Computed values

- rhombohedral InAlSb2 (indium aluminum antimonide) (space group R3m, No. 160): MACE-MPA-0 (machine-learned potential) conventional cell volume (hexagonal axes) 394.6 Å³, number of formula units Z 3, volume per atom 32.88 Å³
- orthorhombic NbSb2O6 (space group Pbca, No. 61): PBEsol cell volume 490.2 Å³, number of atoms in the cell 36, volume per atom 13.62 Å³